[r2SCAN+rVV10] tetragonal P5SeSr8 (I-4, tetragonal): partial DOS of Sr 4d states at EF per eV and Sr atom = 0.20, partial DOS of P 3p states at EF per eV and P atom = 1.26, partial DOS of Se 4p states at EF per eV and Se atom = 0.10
[r2SCAN] EuMgCd (P-62m): partial DOS of Eu 5d states at EF per eV and Eu atom = 1.18, partial DOS of Eu 4f states at EF per eV and Eu atom = 0.54, partial DOS of Cd 4d states at EF per eV and Cd atom = 0.010